First-principles data

With vdW-DF-cx, we obtain for In$_6$ZrHf in P4/mmm, tetragonal (remark: doubtful: it includes the strain energy of another functional's geometry) a ΔE relative to the P4/nmm configuration of -0.073 meV per atom.